Computed values

formula	space group	system	functional	remark	computed band gap [eV]	measured
rhombohedral WTe2 (tungsten(IV) telluride)	#160	-	LDA	-	0.9	WTe2 (1T', 6-layer polytype): band gap = 0.06 eV (quantum spin Hall monolayer on bilayer graphene/6H-SiC, scanning tunneling spectroscopy)
orthorhombic PrDyS3	#62	-	HSE06	4f levels left out	1.5	-
orthorhombic In3B2PAs4	#44	-	HSE06	doubtful	0.4	-
tetragonal CoMn2Ni	#123	lattice fixed to that of CoPt2Ni	MS0	-	0.0	-
AgCu	Pm-3m	on the lattice of PdCu	HSE06	-	0.0	-
triclinic SrO2 (strontium dioxide)	#1	-	DD-RSH-CAM with spin-orbit coupling	-	5.5	-
tetragonal CaMgSi2Al	#119	lattice fixed to that of CaMgGa2Al	r2SCAN	-	0.0	-
BaBi2O4	C2/m	-	HSE06	-	2.6	-
K3SiF7	P4/mbm	-	HSE06	-	8.4	-
SrAlF5	C2/c	-	HSE06	-	9.3	-
NbS	P-6m2	+0.75% uniaxial strain along [1-100]	HISS	-	0.0	-
stannite AZTS	-	-	HSE06	-	1.4	-